Simulation summary

MnCu2 [Pbcm] was studied in DFT (r2SCAN), where its modulus of elasticity in shear equals 54 GPa and its modulus of elasticity equals 141 GPa. Within DFT (r2SCAN), YPd7As2 [I4/mmm] is found to have a ΔHf of -0.60 eV atom⁻¹. LaRh2Si2 [P4/nmm] was studied in DFT (r2SCAN), where its ΔHf equals -1.08 eV atom⁻¹. Within DFT (r2SCAN), FeV2S4 [C2/m] is found to have an average spin moment ms per Fe site including the moments it induces of 3.7 μ_B and an average spin moment ms per V site including the moments it induces of 1.85 μ_B. Sc2Co2In [Cmmm] was studied in DFT (r2SCAN), where its bare Drude plasma energy equals 4.19 eV, its lowest bare plasma energy over all polarisations equals 2.66 eV, its position of the lowest plasmon resonance equals 13.36 eV, its solar-weighted absorptance of an optically thick sample equals 45 %, its VLT (10 nm film) equals 25 % and its energy width ΔE of the hyperbolic window equals 0.00 eV. Within DFT (r2SCAN), Pr4O4Se3 [Amm2] (at T = 300 K) is found to have a median speed of the phonons responsible for heat conduction along the easiest heat-flow direction of 1.6 km/s and a median lifetime of phonons carrying heat along the best-conducting direction of 8.6 ps. C16H9NO2S [P-1] was studied in r²SCAN+rVV10, where its EFG tensor eigenvalue Vzz for N equals -8.07 ×10²¹ V/m², its nitrogen electric field gradient (EFG) asymmetry parameter equals 0.01, its unsigned quadrupole coupling constant (QCC) of N equals 3.99 MHz, its frequency of the uppermost N NQR line equals 3.00 MHz, its EFG tensor eigenvalue Vzz for S equals 16.0 ×10²¹ V/m² and its sulfur electric field gradient (EFG) asymmetry parameter equals 0.59. Within DFT (r2SCAN), ZrTa5C5 [C2/m] is found to have a ΔHf of -0.73 eV atom⁻¹. Within r²SCAN with HSE06 band edges, the diamond(001)–nickel germanide interface (remark: this method failed its lab check) is found to have an electron Schottky barrier of 4.33 eV and a hole Schottky barrier of 0.97 eV. The (100) surface of SrMnIrP2 [I-4m2] (7.9 Å thick film) was studied in DFT-PBEsol, where its density of states within about 0.2 eV of the Fermi energy equals 0.557 states/eV per atom, its electron spin polarization in an energy window around EF equals -45.79 % and its largest on-site spin moment equals 2.538 μ_B. ZrVB2 [Amm2] was studied in DFT (r2SCAN), where its interband ε2 averaged over 800–2500 nm equals 33. Within PET-OMAD-S (machine-learned potential), LiCu2Ge [Fm-3m] (remark: without LO-TO splitting) is found to have a highest optical phonon frequency at Γ of 405 cm⁻¹. Within hybrid DFT (HSE06), the (010) surface of Cs2Al2P2S [C2/m] (9.9 Å thick film) is found to have a calculated smallest direct gap of 2.366 eV. NpTaO5 [C2/c] was studied in DFT (r2SCAN), where its electron effective mass for density of states calculations equals 4.4 m₀, its 300 K effective density of conduction-band states NC equals 2.3e+20 cm⁻³, its E(next same-spin CB) − E(lowest CB) equals 0.02 eV, its effective hole mass equals 38 m₀, its hole density-of-states effective mass equals 21 m₀ and its effective density of states in the valence band at room temperature equals 2.4e+21 cm⁻³. Within DFT (r2SCAN), MgCdTi2O6 [R3] is found to have a ΔHf of -2.88 eV atom⁻¹. Within DFT (r2SCAN), Sm2(SeO3)3 [P-1] is found to have a mh* at 15° from [011] of 4.4 m₀, a mh* at 21° from [1−11] of 7.6 m₀ and a mh* at 7° from [11−1] of 21 m₀. Within DFT (r2SCAN), the (01-11) surface of Li3NdBi2 [P-3m1] (ending in Li over Bi) is found to have a work function φ of 3.54 eV. Within DFT (r2SCAN), the (11-1) surface of Al3O4(OH) [Cc] is found to have an E_surf of 1.77 J/m². Pt3Sn(111) on SrO-ended SrTiO3(001) (cubic perovskite structure) was studied in r²SCAN+rVV10, where its metal–substrate distance equals 2.65 Å. Within DFT-PBEsol, AuGaSnS4 [I-4] (constrained to the AgGaSnS4 lattice) is found to have a frequency of the lowest Γ-point optical mode (negative values denote imaginary frequencies) of 24.34 cm⁻¹. AcH2Br [P-3m1] was studied in r²SCAN+rVV10 shifted to the HSE06 gap, where its index of refraction at 589 nm for light polarized perpendicular to the c-axis equals 2.14 and its c-axis refractive index at 589 nm equals 2.08. Within DFT (r2SCAN), LaRh3 [R-3m] is found to have a real part ε1 of the complex permittivity for 633 nm light of -11 and an imaginary relative permittivity (2nk) at 633 nm of 31. double perovskite La2ZnPtO6 (at T = 600 K) was studied in DFT (r2SCAN), where its median MFP of heat-carrying phonons equals 14 nm, its median group velocity of heat-carrying phonons equals 2.5 km/s and its median τ of heat-carrying phonons equals 5.5 ps. YCo3O6 [C2/m] (at T = 300 K) was studied in r²SCAN+U, where its median phonon group velocity (heat-carrying modes, minimum-κ direction) equals 2.8 km/s and its median relaxation time of heat-carrying phonons along the lowest-κ direction equals 20 ps. Hf7Co2As2 [Imm2] was studied in DFT (r2SCAN), where its interband ε2 averaged over 800–2500 nm equals 29. Fe4OF6 [P42/nmc] was studied in r²SCAN+U, where its modulus of elasticity in shear equals 37.9 GPa, its modulus of elasticity equals 103 GPa, its Poisson's ratio ν equals 0.36, its theoretical density equals 4.72 g cm⁻³, its incompressibility K equals 126 GPa and its elastic anisotropy index Aᵁ equals 0.50. B20 RuGe [P213] was studied in HSE06 with spin–orbit coupling, where its thermoelectric power of the undoped crystal at room temperature with density-of-states scattering equals 624 μV/K, its thermoelectric power of the undoped crystal at 600 K with density-of-states scattering equals 316 μV/K and its thermoelectric power of the undoped crystal at 900 K with density-of-states scattering equals 226 μV/K. Tl2CaBr4 [Pbam] was studied in r²SCAN+rVV10, where its effective mass of holes in the a direction equals 0.59 m₀, its mh* (∥ c) equals 0.61 m₀ and its hole effective mass along the b axis equals 3.3 m₀. Within DFT-PBEsol, SnTi3C2Se2 [P3m1] is found to have a density of states within about 0.2 eV of the Fermi energy of 0.391 states/eV per atom. TiRuNi2Si5 [P3m1] was studied in DFT-PBEsol, where its ΔHf equals -0.49 eV atom⁻¹. Within DFT (r2SCAN), CrGa4 [Im-3m] is found to have a modulus of elasticity in shear of 74 GPa and a modulus of elasticity of 178 GPa. Sr2ZnPN [P21/m] was studied in DFT (r2SCAN), where its root-mean-square displacement of Sr along one axis at 0 K equals 0.042 Å, its root-mean-square displacement of Zn along one axis at 0 K equals 0.044 Å, its root-mean-square displacement of P along one axis at 0 K equals 0.054 Å and its root-mean-square displacement of N along one axis at 0 K equals 0.061 Å.